First-principles data

NiGe2 (Fm-3m); DFT-PBEsol; room-temperature resistivity 11.2 μΩ-cm
SrMgRh$_2$Ge$_2$ (P$\bar{3}$m1, no. 164), lattice fixed to that of CaMgRh$_2$Ge$_2$; DFT (r2SCAN); room-temperature resistivity 17.7 μΩ-cm
AlYZn4 (P6/mmm); DFT (r2SCAN); room-temperature resistivity 14.6 μΩ-cm
Zr$_2$PdNiCu$_2$In$_2$ (P$\bar{4}$m2, no. 115); DFT-PBEsol; room-temperature resistivity 30.6 μΩ-cm
Lu4N3 (I4/mmm), on the lattice of Y4N3; DFT (r2SCAN); room-temperature resistivity 58.5 μΩ-cm
LaYSeTe (R3m, no. 160); DFT (r2SCAN); room-temperature resistivity 49.0 μΩ-cm
Ti$_2$V$_5$C$_4$N$_3$ (R$\bar{3}$m, no. 166); DFT-PBEsol; room-temperature resistivity 69.0 μΩ-cm
TiBeC (P63/mmc); DFT (r2SCAN); room-temperature resistivity 10.1 μΩ-cm
Nd$_5$Sb$_3$ (P6$_3$/mcm, no. 193); DFT (r2SCAN); room-temperature resistivity 71.0 μΩ-cm
Sc6Al2CN (Fm-3m), +1.2% uniaxial strain along [111]; DFT (r2SCAN); room-temperature resistivity 22.3 μΩ-cm
V$_3$Ir (Fm$\bar{3}$m, no. 225); DFT-PBEsol; room-temperature resistivity 27.5 μΩ-cm
Sc$_4$La (I4/m, no. 87); DFT-PBEsol (remark: doubtful); room-temperature resistivity 136.3 μΩ-cm